Simulation summary

HSE06 run on tetragonal CsTlGeBr2Cl2 [I4mm] finished: theoretical bandgap energy = 2.16 eV
r2SCAN run on Zr3NiPd2Zn3 [P-62m] finished: Zr-site V_zz = -2.65 ×10²¹ V/m², quadrupole asymmetry parameter for zirconium = 0.17, unsigned quadrupole coupling constant (QCC) of Zr = 11.3 MHz, highest zero-field quadrupole resonance frequency of the Zr nuclei = 3.36 MHz, Ni-site V_zz = 0.40 ×10²¹ V/m², quadrupole asymmetry parameter for nickel = 0.00
r²SCAN+rVV10 run on trigonal Rb2PbSnBi2 [P3m1] finished: Pb-site V_zz = -21.3 ×10²¹ V/m², quadrupole asymmetry parameter for lead = 0.00, Sn-site V_zz = -13.6 ×10²¹ V/m², quadrupole asymmetry parameter for tin = 0.00
PBEsol run on MgInBi [F-43m], (110) surface, 5.0 Å film finished: surface energy σ = 0.53 J m-2
r2SCAN run on orthorhombic Sr3Ru2Sn7 [Cmmm] finished: free-carrier plasma frequency = 3.15 eV, root mean square (RMS) electron velocity on the Fermi surface = 4.12 ×10⁵ m/s, λ × ρ_0 = 21.7 ×10⁻¹⁶ Ω m², ω_p,min = 2.12 eV, largest principal value of ω_p = 3.57 eV, resistivity × MFP along the best axis = 17.1 ×10⁻¹⁶ Ω m²
r2SCAN run on hexagonal SmAuCd(20-21) surface [P-62m] finished: surface energy σ = 1.07 J m-2
r2SCAN run on triclinic Ag6AuSb [P-1] finished: free-carrier plasma frequency = 4.75 eV, root mean square (RMS) electron velocity on the Fermi surface = 8.46 ×10⁵ m/s, λ × ρ_0 = 19.6 ×10⁻¹⁶ Ω m², ω_p,min = 4.51 eV, largest principal value of ω_p = 4.87 eV, resistivity × MFP along the best axis = 18.3 ×10⁻¹⁶ Ω m²
r2SCAN run on tetragonal LaEuIr2B2N2 [P4mm] finished: shortest B–N bond length = 1.46 Å, shortest Ir–B bond length = 2.23 Å, shortest Eu–N bond length = 2.47 Å, shortest La–N bond length = 2.48 Å
r²SCAN with HSE06 band edges run on orthorhombic YSi3N5 [P212121], N-site S, 4a site at (0.18, 0.7, 0.7) finished: FWHM at 300 K of the luminescence from hole capture by a centre of charge -1 = 0.69 eV
r2SCAN run on monoclinic TiPt7 [C2/m], Ti-site Ta, substituted fraction x = 1/4 finished: unit-cell parameter a = 5.561 Å, b lattice parameter = 5.560 Å, unit-cell parameter c = 8.371 Å, doped-site bond distance d_avg, averaged over the 12 nearest neighbours = 2.756 Å, ΔV_atom/V_atom = 0.521 %
r2SCAN run on Pt3In [P63/mmc] finished: In-site V_zz = -0.39 ×10²¹ V/m², quadrupole asymmetry parameter for indium = 0.00, unsigned quadrupole coupling constant (QCC) of In = 7.32 MHz, highest zero-field quadrupole resonance frequency of the In nuclei = 1.22 MHz
r2SCAN run on Hg4CdS5 [R3m] finished: ΔH_f = -0.35 eV/atom
r²SCAN+SOC run on orthorhombic RbK5O2Cl2 [Amm2] finished: spin splitting of the valence band = 0.00 meV, magnitude of the conduction-band spin splitting = 0.00 meV
r2SCAN run on Cs3MgH5 [I4/mcm] finished: shortest Mg–H bond length = 1.85 Å, shortest Cs–H bond length = 3.06 Å
r2SCAN run on Gd2GaGe [Amm2] finished: D(E_F) = 0.36 per eV per atom
r2SCAN run on tetragonal B2SeS2 [I41md], at T = 300 K finished: frequency ω at which the normalized cumulative κ_L of 100 nm grains reaches 50% = 122 cm^-1, frequency ω at which the normalized cumulative κ_L of 100 nm grains reaches 90% = 291 cm^-1
r²SCAN+U run on orthorhombic MnGeF4 [Pmn21] finished: E_hull = 107 meV per atom, mass density = 3.80 g cm⁻³
PBEsol run on hexagonal Mo4ZnSiC2 [P-6m2], constrained to the Mo4ZnGaC2 lattice finished: ρ(300 K) = 36.7 μΩ-cm
r²SCAN+rVV10 run on Rb2Mn3S4 [Ibam], at 300 K finished: phonon thermal conductivity (κ_ph) = 1.9 W/m-K, isotopically pure lattice thermal conductivity = 1.9 W/m-K, κ_lat (grain size 100 nm) = 1.5 W/m-K, lattice contribution to the thermal diffusivity = 1.2 mm²/s, volumetric heat capacity at constant volume = 1.60 MJ/(m³ K), anharmonic phonon line width in % of frequency (heat-capacity-weighted average) = 1.6
r2SCAN run on orthorhombic Ba2AgZn3 [Fmmm] finished: real part of the relative permittivity at 633 nm = -12, imaginary part of the dielectric function at 633 nm = 9.6
PBEsol run on Co2ZnSi [P4/mmm], (110) surface, no spin finished: surface energy σ = 2.19 J m-2
mBEEF run on ZnTiF6 [C2/m] (remark: doubtful) finished: reciprocal of the direction-averaged inverse hole effective mass = 1.309 m_0
r²SCAN+SOC run on C15H12ClF2N3O3 [P-1] finished: spin splitting of the valence band = 0.00 meV, linear-in-k valence-band spin-splitting parameter = 0.00 eV Å, magnitude of the conduction-band spin splitting = 0.00 meV, linear spin-splitting coefficient of the conduction band = 0.00 eV Å
MS-B86bl run on rhombohedral Hf2ZnN [R-3m], biaxial ε_∥ = +2.4%, (0001) plane finished: mean atomic volume = 15.8 Å³ per atom
r2SCAN run on orthorhombic NaLiN2 [Pnma] finished: fraction of the positive contribution to thermal expansion canceled by modes with negative Grüneisen parameters at 300 K (r2SCAN) = 0.00 %, tensile modulus × squared mean CLTE (300 K, r2SCAN) = 70.6 J/(m³ K²)
r2SCAN run on orthorhombic SrMoO3 [Imma], biaxial ε_∥ = +0.8%, (001) plane finished: unit-cell parameter a = 5.660 Å, b lattice parameter = 8.004 Å, unit-cell parameter c = 5.576 Å, mass density = 6.089 g cm⁻³, average nearest-neighbor distance = 2.149 Å, shortest Sr–neighbor distance in the first coordination shell = 2.785 Å; vs lab value: unstrained SrMoO3 (perovskite, Pm-3m): density 6.12 g/cm³ (from unit-cell volume)
r2SCAN run on hexagonal VWIr6 [P-6m2] (remark: metallic, and in good metals electrons carry most of the heat) finished: B/G ratio = 1.75, compressional wave velocity = 5.62 km s⁻¹, S-wave velocity V_S = 3.20 km s⁻¹, v_m = 3.56 km s⁻¹, characteristic Debye temperature Θ = 438 K, theoretical minimum κ_L = 1.1 W/m-K
r²SCAN+rVV10 run on monoclinic Ba2GeTe2Se2 [P21/m], at T = 600 K finished: lattice thermal conductivity κ_L of an individual 100 nm crystallite along the a axis = 0.40 W/m-K, phonon thermal conductivity in the b direction inside one 100 nm grain = 0.49 W/m-K, κ_L ∥ c (within one 100 nm grain) = 0.45 W/m-K
r2SCAN run on Y4PtGa12 [Im-3m] finished: number of electrons in occupied 4p states per Ga atom = 2.0, barycentre of the filled part of the Ga 4p band referenced to the Fermi energy = -3.53 eV
r2SCAN run on hexagonal KLiBeF4 [P63] finished: B/G ratio = 2.07, compressional wave velocity = 5.19 km s⁻¹, S-wave velocity V_S = 2.82 km s⁻¹, v_m = 3.14 km s⁻¹, characteristic Debye temperature Θ = 394 K, theoretical minimum κ_L = 1.1 W/m-K
HSE06 run on amorphous Ga2O3, Pt on Ga's site (remark: this method failed its lab check; a learned potential made the glass) finished: standard deviation of the (+1/0) trap level above E_V among sites = 0.55 eV, standard deviation of the (0/-1) trap level above E_V among sites = 0.37 eV, standard deviation of the (+1/-1) trap level above E_V among sites = 0.42 eV
r²SCAN+rVV10 run on La-Hf-Al-O glass (cation ratio La:Hf:Al = 49:31:20) (remark: a learned potential made the glass; this method failed its lab check; its conductivities tend to be low) finished: thermal conductivity (Allen-Feldman, 300 K) = 0.743 W/m-K, coefficient of thermal diffusivity at 300 K = 0.331 mm²/s